orthorhombic FrCeCdSe₃ (space group Cmcm)
functional: r²SCAN+rVV10
electron mass parallel to the a-axis: 12 m0
electron effective mass me* along the c direction: 25 m0

TaWAs2 (space group P21/c), 2 + 2 superlattice
functional: r2SCAN
density ρ: 12.48 g cm⁻³
nearest-neighbor distance averaged over all atoms: 2.556 Å
unit cell dimension a: 6.996 Å
length of lattice vector b: 6.317 Å
c lattice constant: 6.200 Å
β (conventional cell): 90.19 degrees

CaMg3Cu (space group Cmmm)
functional: r2SCAN
formation energy: -0.10 eV atom⁻¹

monoclinic Ti₃VMo (space group P2₁/m)
functional: r2SCAN
elastic constant C11: 195 GPa
elastic constant C12: 87.4 GPa
elastic constant C13: 84.8 GPa
elastic constant C22: 210 GPa
elastic constant C23: 104 GPa
elastic constant C33: 196 GPa

CsFeBP3O11 (space group Pnma)
functional: r²SCAN+U
theoretical band gap Eg: 2.97 eV

tetragonal AgFeOSe (space group P4/nmm)
functional: r2SCAN
Ag-site Vzz: 8.66 ×10²¹ V/m²
EFG asymmetry (Ag): 0.07
Fe-site Vzz: -1.37 ×10²¹ V/m²
EFG asymmetry (Fe): 0.03
O-site Vzz: -3.54 ×10²¹ V/m²
EFG asymmetry (O): 0.03

tetragonal LaSc₅In₄ (space group P4/mmm)
functional: r2SCAN
net magnetic moment μ: 0.01 μ_B/atom

KNa2SnF8 (space group P2/m)
functional: r2SCAN
density of states effective mass for electrons: 20 m0
Nc at 300 K: 2.2e+21 cm^-3
separation between the lowest conduction band and the next one of the same spin: 3.85 eV
hole DOS mass mdh: 21 m0
effective density of states in the valence band at 300 K: 2.4e+21 cm^-3
spacing between the uppermost valence band and the next one of like spin: 0.14 eV

ZrCoH3 (space group Cmcm)
functional: r2SCAN
elastic constant C11: 291 GPa
elastic constant C12: 89.1 GPa
elastic constant C13: 124 GPa
elastic constant C22: 263 GPa
elastic constant C23: 63.0 GPa
elastic constant C33: 252 GPa

orthorhombic Y₁₂Cu₅In (space group Immm)
functional: r2SCAN
width of the energy range where the principal components of Re ε differ in sign: 0.00 eV
interband ε2 averaged over 800–2500 nm: 40

tetragonal La₂Au₄GeSi₃(100) surface (space group P4̄m2), outermost layer LaAu₂GeSi, subsurface LaAu₂Si₂
functional: r2SCAN
work function: 4.04 eV

3C-SiC (space group F-43m), Sc on Si's site
functional: HSE06
remark: further charges may be stable
(0/-) CTL above the VBM: 0.59 eV
(0/-) CTL below the CBM: 1.64 eV
measured: SiC (6H, P63mc): defect level above the valence band 0.55 eV (for Sc, acceptor, thermal ionisation energy, one of two values, Hall or admittance spectroscopy), defect level above the valence band 0.24 eV (for Sc, acceptor, first of two levels, thermal ionisation energy)

orthorhombic LiSnBr₃ (space group Cmc2₁)
functional: r²SCAN+rVV10 shifted to the HSE06 gap
index of refraction for a-polarized light (589 nm): 2.19
b-axis refractive index at 589 nm: 2.15
n (E ∥ c, λ = 589 nm): 2.11

monoclinic PdTe₅ (space group P2/m)
functional: r2SCAN
theoretical band gap Eg: 0.00 eV

Mg8In2Bi (space group C2/m)
functional: r2SCAN
In-site Vzz: 5.44 ×10²¹ V/m²
EFG asymmetry (In): 0.54
magnitude of CQ(In): 101 MHz
highest zero-field quadrupole resonance frequency of the In nuclei: 16.5 MHz
Bi-site Vzz: 9.10 ×10²¹ V/m²
EFG asymmetry (Bi): 0.78

F-43m GaSb(100) on P-4m2 AlInAs2(001) [zincblende (100)], fit 4
functional: r²SCAN+rVV10
remark: not checked against measurements
valence band lineup (GaSb measured from AlInAs₂): 0.86 eV
conduction band lineup (GaSb measured from AlInAs₂): 0.02 eV

orthorhombic Rb₃K₄O₄ (space group Amm2)
functional: HSE06
theoretical band gap Eg: 0.00 eV

Fm-3m KBr(100) on I4/mmm Ba2SnO4(001)
functional: r²SCAN+rVV10 with HSE06 band edges
valence band lineup (KBr measured from Ba₂SnO₄): -1.55 eV
conduction band lineup (KBr measured from Ba₂SnO₄): -0.456 eV

tetragonal HfAu₅Zn₄ (space group P4/mmm), -2% (001) biaxial strain
functional: MACE-MPA-0 (machine-learned potential)
atomic volume: 16.7 Å³/atom

trigonal La₆MgGe₂S₁₄ (space group P3), CB electrons
functional: HSE06 + SOC
thermopower S with 1e+18 carriers/cm³ at 600 K: -613 uV/K
thermopower S with 1e+19 carriers/cm³ at 600 K: -415 uV/K
thermopower S with 1e+20 carriers/cm³ at 600 K: -220 uV/K
thermopower S with 1e+21 carriers/cm³ at 600 K: -56 uV/K

trigonal TlCrTe₂ (space group P3̄m1)
functional: r²SCAN+DMFT at 600 K with a fixed double counting
magnetic-ion contribution to the states at the poorer edge of the DMFT gap (0 if there is no gap or a wide band sets it): 0.00 %
mean long-time local moment on chromium in dynamical mean-field theory: 3.40 μ_B

tetragonal ScSb₂ (space group P4/nmm)
functional: AM05
remark: doubtful: it includes the strain energy of another functional's geometry
formation energy: -0.56 eV atom⁻¹

tetragonal Sr₂IrN (space group P4/mmm)
functional: r²SCAN+rVV10
number of electrons outside the atoms per formula unit: 0.13

triclinic TaW₂Mo(111̄) surface (space group P1)
functional: r2SCAN
surface energy per unit area: 3.59 J/m²

monoclinic Y₄Sc₃ (space group C2/m)
functional: r2SCAN
Y 4d partial density of states at the Fermi level per eV per Y atom: 0.91
Sc 3d partial density of states at the Fermi level per eV per Sc atom: 1.10

monoclinic Na₂BeSiO₄ (space group P2₁/c), oxygen-site nitrogen, 4e (0.44, 0.17, 0.93)
functional: r²SCAN with HSE06 band edges
remark: further charges may be stable
(0/-) CTL above the VBM: 3.10 eV
(0/-) CTL below the CBM: 3.42 eV

tetragonal Ca₂ZnGe₂O₇ (space group P4̄2₁m)
functional: r²SCAN + SOC
spin splitting of the valence band: 0.00 meV
conduction-band spin splitting: 0.00 meV

tetragonal NiPd₁₂Zn₃ (space group P4/mmm)
functional: r2SCAN
formation energy: -0.23 eV atom⁻¹

orthorhombic KGaH₄ (space group Pnma), hydrogen vacancy defect, 8d site (0.08, 0.02, 0.82), in equilibrium with the host's decomposition products
functional: r²SCAN with HSE06 band edges
remark: further charges may be stable
defect formation energy E^f for a mid-gap Fermi level: 0.43 eV

tetragonal NaBH₄ (space group P4₂/nmc), sodium-site magnesium
functional: r²SCAN with HSE06 band edges
remark: further charges may be stable
zero-phonon line for hole capture in charge state -1: 6.11 eV
Franck–Condon relaxation energy on hole trapping by the -1 charge state: 1.52 eV
average phonon energy for hole capture in charge state -1: 49 meV
lower bound on the Huang–Rhys factor S for hole capture in charge state -1: 30.7
classical nonradiative hole-trapping barrier (defect charge -1 before capture): 3.47 eV
peak emission energy Eem for hole capture at charge -1 (if radiative): 4.59 eV

rhombohedral Ta₇Cr₆ (space group R3̄m)
functional: r2SCAN
saturation magnetization: 0.014 T
Fermi-level spin polarization: 0.0 %

ScClI2 (space group C2/m), sheet, 1 layer
functional: HSE06+D3
CBM depth below vacuum: 3.62 eV